Calculated properties

We ran r²SCAN on La2PdCu intermetallic (Amm2, #38) and found that its energy width ΔE of the hyperbolic window is 0.00 eV and its average interband dielectric loss factor ε″ over the 800–2500 nm band is 34.

When Sc4Co3Ga16 intermetallic (P4/mmm, #123) is calculated with r²SCAN, the unscreened plasma frequency is 2.68 eV, the root-mean-square Fermi velocity is 5.13 ×10⁵ m/s, the figure of merit ρ0λ is 37.7 ×10⁻¹⁶ Ω m², the lowest Drude plasma frequency is 1.51 eV, the ħω_p (max) is 3.11 eV and the best-axis ρλ is 29.2 ×10⁻¹⁶ Ω m².